Mo₂O₂IBr₃ (space group P1) by rVV10 (remark: doubtful: it relaxed to a cell whose proportions differ from the given one's by over 8%) → unit-cell volume 189.0 Å³, number of formula units Z 1, volume per atom 23.62 Å³
Ga₂Se (gallium(I) selenide) (space group P-3m1) by r²SCAN+rVV10 → unit-cell volume (Z = 1) 61.11 Å³
InB₂N₂P (space group P3m1) by MACE-MPA-0 (machine-learned potential) → unit-cell volume 65.62 Å³, number of formula units Z 1, volume per atom 10.94 Å³
ordered MoGe₀.₅Si₁.₅ (space group P4mm) by MACE-MPA-0 (machine-learned potential) → unit-cell volume (6 atoms) 83.89 Å³
WAl₂ (space group Cmmm) by LDA → unit-cell volume (12 atoms) 176.1 Å³
YRhGaSb₃ (space group P-3m1) by r²SCAN+rVV10 → unit-cell volume 1750 Å³, number of formula units Z 12
Ga₁₆Ge₇SiS₈ (space group I-4) by r²SCANh → unit-cell volume 1400 Å³, number of formula units Z 2, volume per atom 21.87 Å³
VCrIr₃Mn₃ (space group P-6m2) by HISS (remark: doubtful: a missing or small moment may come from starting with too little spin, or none) → unit-cell volume (8 atoms) 99.23 Å³